DFT results

tetragonal Sc-Rh-Ga compound Sc₂RhGa (space group P4/mmm, No. 123); r2SCAN meta-GGA; bare Drude plasma energy: 4.98 eV; lowest plasmon energy ħω_pl: 13.88 eV; −Re(ε)/Im(ε) at a wavelength of 633 nm: 0.06; solar absorptance at zero transmittance: 45 %; visible transmittance T_vis at a film thickness of 10 nm: 33 %; energy width ΔE of the hyperbolic window: 0.00 eV
orthorhombic V-Ir-Pt compound V₂Ir₅Pt (space group Amm2, No. 38); r2SCAN meta-GGA; bare Drude plasma energy: 4.24 eV; smallest principal Drude plasma energy ħω_p: 4.07 eV; solar absorptance at zero transmittance: 35 %; visible transmittance T_vis at a film thickness of 10 nm: 7 %; energy width ΔE of the hyperbolic window: 0.00 eV; mean imaginary dielectric constant ε₂ due to interband transitions at wavelengths of 800 to 2500 nm: 48